zinc-blende GaP (F-43m), S on P's site next to a vacancy of P / hybrid DFT (HSE06) (remark: S_P–v_P can rearrange into a lower defect; shallow levels aren't counted) / highest stable charge state 2 e
diamond cubic silicon (Fd-3m), complex of substitutional N and interstitial C (N(Si)–Cᵢ) / hybrid DFT (HSE06) (remark: shallow levels aren't counted) / highest stable charge state 1 e / most negative thermodynamically stable charge state -1 e